Calculated properties

crystal, space group, theory, r2SCAN-calculated average m_h* [m_e], electron density-of-states effective mass [m_e], lightest principal electron mass [m_e], electron effective mass in the heaviest direction [m_e], interband spacing to the next-higher band at the electron band edge [eV], "m*_DOS,h [m_e]"
CaCdGe2N4, "I-4, #82", "a calculation of effective masses (r2SCAN on HSE06's structure, without spin-orbit coupling)", 2.49, 0.20, 0.20, 0.21, 2.19, 8.04
ZnBeSe2, "Pmc21, #26", "a calculation of effective masses (r2SCAN on HSE06's structure, without spin-orbit coupling)", 0.62, 0.26, 0.20, 0.28, 0.32, 0.83
rosiaite (lead metaantimonate), -, "a calculation of effective masses (r2SCAN on HSE06's structure, without spin-orbit coupling)", 0.73, 0.42, 0.38, 0.58, 2.88, 1.16
PbGeTeO6, P312, "a calculation of effective masses (r2SCAN on HSE06's structure, without spin-orbit coupling)", 0.70, 0.43, 0.40, 0.53, 2.71, 1.15